DFT results

Task: estimate the GAM result for Ba₂Ca₂SiGeO₈ [Pm].
Answer: me* 0.49 m_0